Simulation summary

ScHfGe4 (Amm2), (010) slab, film 5.7 angstroms in thickness; r2SCAN meta-GGA (remark: doubtful: the cells may differ in a second way, such as a distortion that only some of them made, so their differences needn't come from the stated change); z_max − z_min of the slab's atomic positions: 4.136 Å